{"compound": "LaPTe", "space_group": "Pnma", "method": "r2SCAN+rVV10", "ρ_calc [g cm⁻³]": 6.03}
{"compound": "Sr2CdPbTe4", "space_group": "P2/m", "method": "DFT-r2SCAN", "ρ_calc [g cm⁻³]": 6.002, "average nearest-neighbor distance [Å]": 3.206, "a [Å]": 7.991, "lattice parameter b [Å]": 4.610, "unit-cell parameter c [Å]": 8.017, "β (conventional cell) [degrees]": 109.7}
{"compound": "amorphous SiO2-Al2O3-ZrO2 (molar ratio 69.4:17.6:12.9)", "method": "r2SCAN+rVV10", "remark": "a learned potential made the glass; the cells have voids", "density d [g cm⁻³]": 2.75}
{"compound": "amorphous S53Ge35Sn12", "method": "r2SCAN+rVV10", "remark": "a learned potential made the glass", "density d [g cm⁻³]": 3.81}